Task: estimate the r2SCAN meta-GGA result for CrV2Te4 in C2/m.
Answer: net spin moment 0.30 μB/atom

Task: estimate the r²SCAN+SOC result for In3CuSr in I4mm.
Answer: enthalpy of formation -0.39 eV per atom

Q: What does r²SCAN with spin–orbit coupling give for holes in the valence band of SnSr6O8 in Fm-3m?
A: The (PF/τ)_max (300 K) is 29 ×10¹⁰ W/(m K² s), the (PF/τ)_max (600 K) is 43 ×10¹⁰ W/(m K² s) and the (PF/τ)_max (900 K) is 46 ×10¹⁰ W/(m K² s).

Q: What does r2SCAN meta-GGA give for Al2PtMg3Y3 in P-62m?
A: The zz component of the Al electric-field-gradient tensor in its principal axis system is -1.23 ×10²¹ V/m², the EFG asymmetry parameter η at the Al site is 0.00, the Al NQCC (absolute value) is 4.36 MHz and the highest Al NQR frequency is 1.31 MHz.